Calculated properties

* CdHg3Te4 (P-43m): GW (G₀W₀@HSE06) theoretical minimum direct band gap 0.43 eV, quasiparticle residue at the top of the valence band 0.74, quasi-particle pole strength at the conduction band bottom 0.76
* Fr2LiCrF6 (P-3m1): r²SCAN+U theoretical minimum direct band gap 4.29 eV, theoretical band gap with SOC 4.25 eV